| formula | symmetry | case | functional | remark | result | measured |
|---|---|---|---|---|---|---|
| Sr2CoMoO6 | No. 225 | - | r2SCAN+U | - | AFM ordering temperature (T_N) 37 K; MFA critical temperature T_c 50 K; Curie-Weiss temperature θ_CW -58 K; energy span of the magnon dispersion 9.2 meV; highest magnon speed 6.4 km s⁻¹ | Sr2CoMoO6 (tetragonal double perovskite, I4/m): Néel temperature 37 K (stoichiometric) |
| CsSc2OTe2 | P4/mmm | - | r²SCAN | - | maximum on-site magnetic moment 0.12 μB; magnetic polarization J 0.00 T; magnitude of the spin polarization at the Fermi level 0.00 %; energy of the lowest non-ferromagnetic order relative to the ferromagnetic state -7 meV per magnetic atom | - |
| anglesite (PbSO4) | No. 62 | - | r²SCAN | - | computed E_gap 4.69 eV | - |
| melt-quenched amorphous As12Ge10Te78 | - | - | HSE06 | a learned potential made the glass | computed energy gap excluding band tails 1.264 eV | - |
| Li2CuF4 | P4122 | - | r2SCAN shifted to the HSE06 gap | - | n_o(589 nm) 1.45; index of refraction along c at a wavelength of 589 nm 1.40 | - |
| CaLa2Ni9 | No. 160 | - | r²SCAN | - | average volume of calcium atoms by Bader partitioning 12.1 Å^3; average volume of lanthanum atoms by Bader partitioning 19.6 Å^3; average volume of nickel atoms by Bader partitioning 14.0 Å^3 | - |
| CdI2-type CoBr2 | - | absolute temperature 300 K | r2SCAN+U+rVV10 | - | size of cubic forces relative to harmonic forces in per cent for classical thermal motion 22; percentage contribution of four-phonon processes to the scattering of heat-carrying phonons 8; percent of lattice heat conduction due to interband phonon tunneling 2 | - |
| WMo4Si3 | No. 140 | - | r²SCAN | - | interband imaginary permittivity ε″ at 3 eV 19; interband imaginary permittivity ε″ at 5 eV 12 | - |